Zr2HgC (P63/mmc) | a learned potential, quasi-harmonic to first order, at constant pressure, on a structure that the potential relaxed and DFT didn't | C_p at 300 K (MLIP): 86.0 J/(mol K)